Computed values

SnRbCl₃ (Pnma, No. 62)
functional: G0W0 with the Wannier-Mott model (from r2SCAN)
remark: with the binding by the Wannier-Mott model
computed optical gap by G0W0 and the Bethe-Salpeter equation: 2.87 eV

Cs2SiH2Br4 (I4/mmm)
functional: G0W0 with the Bethe-Salpeter equation (from r2SCAN)
computed optical gap by G0W0 and the Bethe-Salpeter equation: 5.08 eV
energy of the lowest direct exciton by G0W0 and the Bethe-Salpeter equation: 5.16 eV
computed binding energy of the exciton that the optical gap counts: 1.32 eV

Sr₁₂O₂₆ (P1̄, No. 2)
functional: G0W0 with the Bethe-Salpeter equation (from r2SCAN)
computed optical gap by G0W0 and the Bethe-Salpeter equation: 0.47 eV
energy of the lowest direct exciton by G0W0 and the Bethe-Salpeter equation: 0.48 eV
binding energy of the lowest singlet exciton on G0W0's levels: 1.42 eV

NaRb₅Se₃ (Amm2, No. 38)
functional: G0W0 with the Wannier-Mott model (from r2SCAN)
remark: with the Wannier-Mott model standing in for that equation
computed optical gap by G0W0 and the Bethe-Salpeter equation: 3.37 eV

BeLiB₄N₅ (Cmcm, No. 63)
functional: G0W0 with the Bethe-Salpeter equation (from r2SCAN)
remark: estimated for the indirect exciton, with the direct one at 5.45 eV
computed optical gap by G0W0 and the Bethe-Salpeter equation: 5.27 eV

Na₃PSe₄ (P4̄2₁c, No. 114)
functional: G0W0 with the Bethe-Salpeter equation (from r2SCAN)
computed optical gap by G0W0 and the Bethe-Salpeter equation: 2.69 eV
energy of the lowest direct exciton by G0W0 and the Bethe-Salpeter equation: 2.69 eV
computed binding energy of the exciton that the optical gap counts: 0.29 eV

Na₂KBO₃ (Pmmn, No. 59)
functional: G0W0 with the Bethe-Salpeter equation (from r2SCAN)
remark: estimated for the indirect exciton, with the direct one at 5.57 eV
computed optical gap by G0W0 and the Bethe-Salpeter equation: 5.23 eV

CsAuO₂H₂ (P1, No. 1)
functional: G0W0 with the Bethe-Salpeter equation (from r2SCAN)
remark: estimated for the indirect exciton, with the direct one at 4.40 eV
computed optical gap by G0W0 and the Bethe-Salpeter equation: 4.13 eV

ReRbO₄ (I4₁/a, No. 88)
functional: G0W0 with the Bethe-Salpeter equation (from r2SCAN)
computed optical gap by G0W0 and the Bethe-Salpeter equation: 4.45 eV
energy of the lowest direct exciton by G0W0 and the Bethe-Salpeter equation: 4.45 eV
computed binding energy of the exciton that the optical gap counts: 2.98 eV

CsKS (P4/nmm)
functional: G0W0 with the Bethe-Salpeter equation (from r2SCAN)
computed optical gap by G0W0 and the Bethe-Salpeter equation: 3.77 eV
energy of the lowest direct exciton by G0W0 and the Bethe-Salpeter equation: 3.77 eV
computed binding energy of the exciton that the optical gap counts: 0.42 eV